According to r2SCAN with HSE06 band edges, nitrogen replacing sulfur in SnSrS₃ in Pnma, no. 62 (4c site (0.47, 0.25, 0.1), most favorable growth conditions for this defect) has a formation energy with Fermi level at valence band top (charge +1) of 2.60 eV, a formation energy with Fermi level at valence band top (charge 0) of 3.26 eV and a formation energy with Fermi level at valence band top (charge -1) of 3.96 eV. According to r2SCAN with HSE06 band edges, Mn on Ga's site in AgCd2GaS4 in Pmn21 (in the growth that favours it most) has a formation energy with Fermi level at valence band top (charge -1) of 1.54 eV. According to r2SCAN with HSE06 band edges, a copper monovacancy in InCuSiS₄ in I4̄, no. 82 (in the growth environment that most promotes this defect) (remark: further charges may be stable) has a formation energy with Fermi level at valence band top (charge 0) of 0.91 eV and a formation energy with Fermi level at valence band top (charge -1) of 1.34 eV. According to r2SCAN with HSE06 band edges, a fluorine monovacancy in ThRb₂F₆ in P6̄2m, no. 189 (Wyckoff site 3g, x = 0.67, y = 0, z = 0.5, growth conditions minimizing the defect's E_form) (remark: further charges may be stable) has a formation energy with Fermi level at valence band top (charge +1) of -6.26 eV, a formation energy with Fermi level at valence band top (charge 0) of 0.88 eV and a formation energy with Fermi level at valence band top (charge -1) of 9.34 eV.